Simulation summary

r2SCAN with spin–orbit coupling predicts that Zr$_2$TiCo$_3$ (Imma, No. 74) has a bound on the energy product of 25 kJ/m³ and a spin magnetisation of 0.36 T.